ZnCa₂Sb₂ [Ibam, orthorhombic] by hybrid DFT (HSE06) → calculated band gap 0.06 eV
ZnMg₃Cd₂S₆ [Cm, monoclinic] by LC-ωPBE → calculated band gap 8.28 eV
FeCo10Ni [Pmm2], at 5 GPa by DFT (r2SCAN) → calculated band gap 0.00 eV
TiAcAsO₂ [Cmcm, orthorhombic] by hybrid DFT (HSE06) → calculated band gap 0.00 eV
MgVI4 [R-3m] by HSE06+D3(BJ) (remark: doubtful: the k-points may have missed a band edge, or a crossing of bands) → calculated band gap 3.48 eV
AlMg₂SbN₄ [Pmn2₁, orthorhombic] by hybrid DFT (HSE06) → calculated band gap 3.09 eV
Cd₂Pb₂S₃Se [R3m, rhombohedral] by MN12-SX → calculated band gap 1.65 eV
VW3CN3 [Amm2] by DFT (r2SCAN) → calculated band gap 0.00 eV
In3Ga3PAs5 [R3], -0.5% uniaxial strain along [0001] by vdW-DF2 → calculated band gap 0.00 eV
GaZnCuSr [R3m, rhombohedral] by DFT (PBEsol) → calculated band gap 0.00 eV
MnAlSi [Pnma] by hybrid DFT (HSE06) → calculated band gap 1.93 eV
Hg4CdSeTe4 [R3m] by M08-SO → calculated band gap 0.90 eV
CdGePAs [I2₁2₁2₁, orthorhombic] by B3PW91 → calculated band gap 1.32 eV
Y₅As₄Te [Immm, orthorhombic], constrained to the Sc₅As₄Te lattice by DFT (r2SCAN) → calculated band gap 0.00 eV
FePSe [P2₁/c, monoclinic], uniaxially strained by +1.5% along [001], zero transverse strain by GAM → calculated band gap 0.27 eV
ZnAu₃ [P6̄m2, hexagonal] by hybrid DFT (HSE06) → calculated band gap 0.00 eV